Simulation summary

L10 GaTi, (110) facet by RPA, on RPBE's structures => CO adsorption energy E_ads calculated within the random-phase approximation (RPA) -1.15 eV